formula & symmetry & theory & remark & formation energy [eV per atom] \\
\hline
AuAl$_{2}$S$_{3}$I & Cm, No. 8 & PET-OMat-S (machine-learned potential) & - & -0.74 \\
NbSnS$_{2}$Se$_{2}$ & C2/m, No. 12 & SevenNet-l3i5 (machine-learned potential) & doubtful: it includes the strain energy of another functional's geometry & -0.60 \\